Crystal  Symmetry  Theory  Shear modulus [GPa]  Young's modulus [GPa]  Poisson ratio  Density [g/cm³]  Hydrostatic bulk modulus [GPa]  Universal anisotropy index
L10 NiPt  P4/mmm  r²SCAN  100  263  0.31  16.1  234  0.53
AgIr2O6  P-31m  r²SCAN  36.5  97.2  0.33  8.97  78.1  2.4